First-principles data

Q: What does SevenNet-0 (machine-learned potential) give for HfSiO4 (Fmmm)?
A: The volume of the unit cell (48 atoms) is 1150 Å³ and the volume per atom is 23.96 Å³.

Task: estimate the MS2 result for SiGe (Pmma).
Answer: volume of the unit cell 85.44 Å³ and number of formula units Z 2

Task: estimate the EAM (force field) result for Co8Pd3 (C2/m).
Answer: volume of the unit cell 271.8 Å³ and number of formula units Z 2

Task: estimate the r2SCAN result for CaMn4O8 (P-1).
Answer: volume of the unit cell 162.9 Å³ and number of formula units Z 1

Task: estimate the BLYP result for ordered Ba0.5Sr0.5Mo0.5W0.5O4 (I-4).
Answer: volume of the unit cell 405.4 Å³ and number of atoms in the cell 24

Q: What does r²SCAN+rVV10 give for NiAs-type IrSb?
A: The volume of the unit cell (4 atoms) is 77.60 Å³.

Q: What does r2SCAN give for CsVF3 (Pm-3m)?
A: The volume of the unit cell (Z = 1) is 78.00 Å³.

Q: What does PBEsol give for CaYGaSi (Amm2)?
A: The volume of the unit cell (8 atoms) is 183.5 Å³.

Task: estimate the r2SCAN result for Sr2RhPdAl6 (R-3m).
Answer: volume of the unit cell (hexagonal axes, 30 atoms) 646.2 Å³

Task: estimate the LDA result for ordered Mg0.5Cd0.5Se (P-4m2).
Answer: volume of the unit cell (4 atoms) 104.9 Å³

Q: What does r²SCAN+D3(BJ) give for B2S2O9 (C2)?
A: The volume of the unit cell (26 atoms) is 275.2 Å³.

Q: What does MACE-MPA-0+D3(BJ) (machine-learned potential) give for Si2CO6 (C222)?
A: The volume of the unit cell is 210.6 Å³ and the number of formula units Z is 2.

Q: What does r2SCAN give for LaAgAu (P-62m)?
A: The volume of the unit cell (9 atoms) is 217.3 Å³.

Q: What does PET-OMat-S (machine-learned potential) give for NbCoAl5 (P4/mmm)?
A: The volume of the unit cell (7 atoms) is 108.6 Å³ and the volume per atom is 15.51 Å³.

Task: estimate the PET-OMAD-S (machine-learned potential) result for Cs4ZnSb2 (R-3m).
Answer: volume of the unit cell (hexagonal axes, Z = 3) 1058 Å³ and volume per atom 50.40 Å³

Task: estimate the r2SCAN result for yttrium chromate(V) (I4_1/amd).
Answer: volume of the unit cell (Z = 4) 316.1 Å³